Simulation summary

According to r2SCAN, CrCoNiRh (Pmmm) has an average volume per atom of 12 Å³ per atom. According to r2SCAN, TlCdScF6 (Imma, no. 74) has an average volume per atom of 19 Å³ per atom. At the r2SCAN level, WZnAl2 (I-4m2) (-1% biaxial strain in the (001) plane) shows an average volume per atom of 14 Å³ per atom. According to r2SCAN, La2InN (Cmcm) has an average volume per atom of 24 Å³ per atom. According to HSE06+D3, BaSeS (Cmcm, no. 63) has an average volume per atom of 30 Å³ per atom. According to r2SCAN+U, Na2CePuBr8 (P2/m, no. 10) has an average volume per atom of 35 Å³ per atom. At the MACE-MPA-0 (machine-learned potential) level, Ru8SiGe7 (R3) shows an average volume per atom of 14 Å³ per atom. According to MS0, NbAg2 (P6/mmm) (at 12 GPa) has an average volume per atom of 16 Å³ per atom.